W3MoS4Se2Te2 (P3m1), neutral S vacancy (site 4 of 4), 36-atom cell, from the pure elements | PET-OMat-S (machine-learned potential) (remark: doubtful: it includes the strain energy of another functional's geometry) | formation energy: 3.3 eV
Zn6PbBeS8 (Cm, monoclinic), neutral vacant S site (Va_S) (site 3 of 8), 32-atom cell, chemical potentials of the pure elements | HSE06 (remark: doubtful: it includes the strain energy of another functional's geometry) | formation energy: 1.9 eV
RuPdGa2 (Fm-3m), neutral Ga-on-Ru antisite, 32-atom cell, from the pure elements | PET-OMat-S (machine-learned potential) | formation energy: 1.2 eV
SrPd3Au2 (P6/mmm), neutral Sr-on-Au antisite, 36-atom cell, from the pure elements | HSE06 (remark: doubtful: it includes the strain energy of another functional's geometry) | formation energy: -0.1 eV
MnFeB2 (Amm2), neutral Mn-on-Fe antisite, 24-atom cell, from the pure elements | r2SCAN | formation energy: -0.4 eV
GaHg2CuTe4 (I-42m, tetragonal), neutral vacant Hg site (Va_Hg), Hg-rich limit | r2SCAN+rVV10 | formation energy: 0.5 eV
Zr2Sc2N3 (C2/m, monoclinic), neutral vacant N site (Va_N), under N-rich growth conditions, 2a site at x = 0, y = 0, z = 0 | r2SCAN | formation energy: 4.3 eV
La3Y2LuO9 (P3m1), neutral Lu-on-Y antisite (site 1 of 2), 30-atom cell, from the pure elements | r2SCAN | formation energy: 0.2 eV
ordered Ge0.9375Si0.0625 (Cm, monoclinic), neutral vacant Si site (Va_Si), 64-atom simulation cell, Ge-rich chemical potentials | PBEsol (remark: doubtful: it relaxed to a cell whose proportions differ from the given one's by over 8%) | formation energy: 2.3 eV
BaFeSi4O10 (P4/ncc), neutral O vacancy, site 8f at 0.53 0.47 0.25, O-rich | r2SCAN+U | formation energy: 5.6 eV
CdAt2, neutral vacant At site (Va_At) in a sheet, 36-atom simulation cell, At-rich chemical potentials | HSE06 (remark: doubtful: it includes the strain energy of another functional's geometry) | formation energy: 2.8 eV
AgKRbP (Amm2, orthorhombic), neutral P antisite on the Ag site (P_Ag), 32-atom cell, chemical potentials of the pure elements | LDA (remark: doubtful: it includes the strain energy of another functional's geometry) | formation energy: 0.6 eV
CoFe14Si (Cmmm, orthorhombic), neutral Si antisite on the Fe site (Si_Fe) (site 3 of 6), 32-atom cell, chemical potentials of the pure elements | PBEsol | formation energy: -1.3 eV
VNbW2O10 (P4mm), neutral O vacancy (next to 1 V and 1 W), 28-atom cell, from the pure elements | r2SCAN+rVV10 (remark: doubtful: it includes the strain energy of another functional's geometry) | formation energy: 3.7 eV
In3AgAs2Te2 (P-4m2, tetragonal), neutral vacant Ag site (Va_Ag), Ag-rich limit | r2SCAN+rVV10 | formation energy: 0.4 eV
Al2Ga2In3As7 (I-4m2, tetragonal), neutral vacant As site (Va_As) (next to 2 Al and 2 In), 28-atom cell, chemical potentials of the pure elements | PET-OMAD-S (machine-learned potential) | formation energy: 2.6 eV
FeCo2PtNi4 (P4mm), neutral Fe-on-Co antisite, 32-atom cell, from the pure elements | PBEsol | formation energy: -0.1 eV
ordered W0.5Mo0.5Si0.5Ge1.5 (Cm, monoclinic), neutral vacant Ge site (Va_Ge) (next to 3 Ge, 3 Mo, 2 Si and 2 W), 36-atom cell, chemical potentials of the pure elements | r2SCAN | formation energy: 1.6 eV
Zn4Ir2Li (I4/mmm, tetragonal), neutral vacant Zn site (Va_Zn), Zn-rich limit | r2SCAN | formation energy: 0.2 eV
Pt2TiTa2Se10 (P1, triclinic), neutral native Se interstitial (Se_i), 30-atom cell, chemical potentials of the pure elements | rVV10 | formation energy: 1.7 eV
Zn4HfSnO8 (P2/m), neutral O vacancy (next to 2 Hf and 2 Zn), 28-atom cell, from the pure elements | MS-PBEl (remark: doubtful: it includes the strain energy of another functional's geometry) | formation energy: 4.8 eV
AuZr2 (I4/mmm, tetragonal), neutral vacant Au site (Va_Au), Au-rich limit | r2SCAN | formation energy: 2.1 eV
Sn3Zr2Se10 (C2/m, monoclinic), neutral vacant Sn site (Va_Sn) (site 2 of 2), 30-atom cell, chemical potentials of the pure elements | rVV10 (remark: doubtful: it relaxed to a cell whose proportions differ from the given one's by over 8%) | formation energy: 2.4 eV
PdBa2Se (R-3m, rhombohedral), neutral vacant Ba site (Va_Ba), 28-atom cell, chemical potentials of the pure elements | SevenNet-l3i5 (machine-learned potential) | formation energy: 2.9 eV